DFT results

We ran r2SCAN with spin–orbit coupling on holes in CdS3Zn2 (space group Cc) and found that its thermoelectric power at 300 K and a carrier density of 1e+18 cm⁻³ is 590 μV K⁻¹, its thermoelectric power at 300 K and a carrier density of 1e+19 cm⁻³ is 393 μV K⁻¹, its thermoelectric power at 300 K and a carrier density of 1e+20 cm⁻³ is 210 μV K⁻¹ and its thermoelectric power at 300 K and a carrier density of 1e+21 cm⁻³ is 70 μV K⁻¹.

We ran r2SCAN+rVV10 on CaEuSe2 (space group R-3m) and found that its calculated VBM-to-CBM gap of the insulating spin channel is 2.46 eV.

We ran r2SCAN+rVV10 with HSE06 band edges on tetragonal HfO2 (001) deposited on GeAsSe (001) and found that its valence band offset ΔE_v (positive if lower in GeAsSe) is -2.21 eV and its conduction band offset ΔE_c (positive if lower in GeAsSe) is 1.82 eV.

When Mo6NbTa (space group P4/mmm) is calculated with r2SCAN meta-GGA, the interband imaginary permittivity ε″ at 0.5 eV is 71, the interband imaginary permittivity ε″ at 0.75 eV is 35, the interband imaginary permittivity ε″ at 1 eV is 38, the interband imaginary permittivity ε″ at 1.25 eV is 37, the interband imaginary permittivity ε″ at 1.5 eV is 36 and the interband imaginary permittivity ε″ at 2 eV is 25.

We ran r2SCAN meta-GGA on Co4Ni3(105) surface (space group I4/mmm) and found that its E_vac − E_F is 4.8 eV.

When corundum-type indium(III) oxide (600 K) is calculated with r2SCAN meta-GGA, the median mean free path of heat carriers is 44 nm, the median group velocity v_g of the heat carriers is 3.0 km s⁻¹ and the median relaxation time of heat-carrying phonons is 12 ps.

We ran r2SCAN meta-GGA on Co3Ga8Pt2 (space group Cmmm) and found that its Ga 4p electron count per atom (filled states) is 2.1 and its Ga 4p-band center vs. E_F (occupied states) is -4.16 eV.

When Ge3Ru2Tm3 (space group Cmcm) is calculated with r2SCAN meta-GGA, the g(E_F) is 0.35 per eV per atom.

When the (01-15) surface of GdCuO2 (space group R-3m) (ending in half a plane of Cu over GdO2, from the bulk band edges) is calculated with HSE06 hybrid DFT, the conduction band minimum below the vacuum level is 1.2 eV.

When HgTm (space group Pm-3m) is calculated with r2SCAN meta-GGA, the interband imaginary permittivity ε″ at 0.5 eV is 21, the interband imaginary permittivity ε″ at 0.75 eV is 13, the interband imaginary permittivity ε″ at 1 eV is 12, the interband imaginary permittivity ε″ at 1.25 eV is 15, the interband imaginary permittivity ε″ at 1.5 eV is 16 and the interband imaginary permittivity ε″ at 2 eV is 16.

When CoF6Pa (space group R-3) is calculated with r2SCAN+U, the spontaneous magnetization is 0.36 T.

We ran r2SCAN+rVV10 on C2H4N5NaO6 (space group C2/c) and found that its EFG V_zz (Na) is 0.77 ×10²¹ V/m², its quadrupole asymmetry parameter for sodium is 0.85, its size of the Na NMR quadrupolar coupling C_Q is 1.93 MHz, its highest zero-field quadrupole resonance frequency of the Na nuclei is 1.07 MHz, its EFG V_zz (C) is 1.45 ×10²¹ V/m² and its quadrupole asymmetry parameter for carbon is 0.08.

We ran r2SCAN meta-GGA on BaSr2Ga (space group P4/mmm) and found that its unscreened plasma frequency is 2.89 eV, its √⟨v_F²⟩ is 4.90 ×10⁵ m/s, its bulk resistivity × electron mean free path is 30.6 ×10⁻¹⁶ Ω m², its lowest free-carrier plasma energy is 0.51 eV, its maximum plasma frequency is 3.52 eV and its ρλ along the most favorable axis is 20.7 ×10⁻¹⁶ Ω m².

When Mg5MnSe6 (space group C2/m) is calculated with r2SCAN and PBEsol+U, the strongest IR peak position is 183 cm^-1, the intensity of the strongest infrared line is 1187 km/mol, the total infrared intensity is 5356 km/mol and the highest LO frequency of the IR-active modes is 320 cm^-1.

We ran r2SCAN meta-GGA on Ag4Ba3S6Sr (space group Cm) and found that its formation enthalpy is -1.4 eV/atom.

We ran evGW@r2SCAN on Sb2Se5Sn (space group P1) (-2.4% biaxial strain parallel to (001)) and found that its calculated direct band gap is 2.609 eV.